Q: What does PBEsol+DMFT give for ZrNbCB (P4/mmm)?
A: The Sommerfeld constant is 2.268 mJ/(mol K²).